## tetragonal BiPd5Te (P4/mmm)
r2SCAN results
states at Fermi level with spin-orbit coupling: 0.61 per eV per atom

## PdSnTe (Pbca)
r2SCAN results
states at Fermi level with spin-orbit coupling: 0.16 per eV per atom

## orthorhombic PtRh5Mo2 (Amm2)
r2SCAN results
states at Fermi level with spin-orbit coupling: 0.84 per eV per atom

## monoclinic PtAg2O4 (C2/m)
r2SCAN results
states at Fermi level with spin-orbit coupling: 0.25 per eV per atom

## monoclinic Pd8SbAs2 (C2/m)
r2SCAN results
states at Fermi level with spin-orbit coupling: 0.33 per eV per atom

## monoclinic GaAu2 (P2_1/m)
r2SCAN results
states at Fermi level with spin-orbit coupling: 0.31 per eV per atom

## orthorhombic InHf3N (Cmcm)
r2SCAN results
states at Fermi level with spin-orbit coupling: 0.42 per eV per atom

## Tl5Po2Cl (I4/mcm)
r2SCAN+rVV10 results
states at Fermi level with spin-orbit coupling: 0.014 per eV per atom